MACE-MPA-0 (machine-learned potential) predicts that MoW$_{4}$Ta (P$\bar{3}$m1, No. 164) has a bulk modulus K of 339 GPa.
SevenNet-0+D3(BJ) (machine-learned potential) gives Ga4Al3As7 (C2) (C2 order with 62% unlike pairs) a bulk modulus K of 68 GPa.
r²SCAN predicts that Ni$_{4}$MnSi (C2/m, No. 12) has a bulk modulus K of 201 GPa.
r²SCAN+rVV10 gives La$_{6}$CP$_{2}$S$_{3}$ (C2/m, No. 12) a bulk modulus K of 84 GPa.